Calculated properties

We ran r²SCAN on zirconium nickel telluride (Zr₆NiTe₂) [P-62m, no. 189] and found that its interband ε2 (0.5 eV) is 48, its interband ε2 (0.75 eV) is 43, its interband ε2 (1 eV) is 36, its interband ε2 (1.25 eV) is 37, its interband ε2 (1.5 eV) is 27 and its interband ε2 (2 eV) is 21.
When calcium niobium iridium germanide (Ca₂NbIr₄Ge₃) [P-4m2, no. 115] is calculated with r²SCAN, the interband ε2 (0.5 eV) is 27, the interband ε2 (0.75 eV) is 31, the interband ε2 (1 eV) is 17, the interband ε2 (1.25 eV) is 19, the interband ε2 (1.5 eV) is 20 and the interband ε2 (2 eV) is 17.
We ran r²SCAN on the Sc-Au-Zn compound ScAuZn₂ [F-43m, no. 216] and found that its interband ε2 (3 eV) is 14 and its interband ε2 (5 eV) is 9.5.
We ran r²SCAN on the Y-Rh-In compound Y₄RhIn₁₂ [Im-3m, no. 229] and found that its interband ε2 (0.5 eV) is 90, its interband ε2 (0.75 eV) is 57, its interband ε2 (1 eV) is 59, its interband ε2 (1.25 eV) is 38, its interband ε2 (1.5 eV) is 26 and its interband ε2 (2 eV) is 25.
When the Y-Pd-Ag compound Y₃Pd₅Ag [P6₃/mcm, no. 193] is calculated with r²SCAN, the interband ε2 (0.5 eV) is 99, the interband ε2 (0.75 eV) is 47, the interband ε2 (1 eV) is 22, the interband ε2 (1.25 eV) is 13, the interband ε2 (1.5 eV) is 9.8 and the interband ε2 (2 eV) is 8.7.
We ran r²SCAN on La4Ir7Ge6 [Im-3m] and found that its interband ε2 (0.5 eV) is 25, its interband ε2 (0.75 eV) is 34, its interband ε2 (1 eV) is 10, its interband ε2 (1.25 eV) is 9.8, its interband ε2 (1.5 eV) is 12 and its interband ε2 (2 eV) is 25.
We ran r²SCAN on La2Ni3ZnSi4 [P-4m2] and found that its interband ε2 (0.5 eV) is 47, its interband ε2 (0.75 eV) is 30, its interband ε2 (1 eV) is 28, its interband ε2 (1.25 eV) is 17, its interband ε2 (1.5 eV) is 14 and its interband ε2 (2 eV) is 14.
We ran r²SCAN on SmPdTl [P-62m] and found that its interband ε2 (0.5 eV) is 50, its interband ε2 (0.75 eV) is 32, its interband ε2 (1 eV) is 29, its interband ε2 (1.25 eV) is 24, its interband ε2 (1.5 eV) is 23 and its interband ε2 (2 eV) is 22.
When the Ta-Cr-Al compound Ta₂Cr₃Al [R-3m, no. 166] is calculated with r²SCAN, the interband ε2 (0.5 eV) is 66, the interband ε2 (0.75 eV) is 52, the interband ε2 (1 eV) is 45, the interband ε2 (1.25 eV) is 42, the interband ε2 (1.5 eV) is 37 and the interband ε2 (2 eV) is 31.
We ran r²SCAN on the Ba-Pd-Ga compound Ba₃Pd₇Ga₂ [R-3m, no. 166] and found that its interband ε2 (0.5 eV) is 69, its interband ε2 (0.75 eV) is 33, its interband ε2 (1 eV) is 19, its interband ε2 (1.25 eV) is 16, its interband ε2 (1.5 eV) is 17 and its interband ε2 (2 eV) is 16.
We ran r2SCAN+rVV10 on PdGe₂Te₄ [R-3m, no. 166] and found that its interband ε2 (0.5 eV) is 56, its interband ε2 (0.75 eV) is 25, its interband ε2 (1 eV) is 34, its interband ε2 (1.25 eV) is 59, its interband ε2 (1.5 eV) is 36 and its interband ε2 (2 eV) is 18.
When the Hf-Co-Bi compound Hf₃CoBi [P2₁/m, no. 11] is calculated with r²SCAN, the interband ε2 (3 eV) is 15 and the interband ε2 (5 eV) is 11.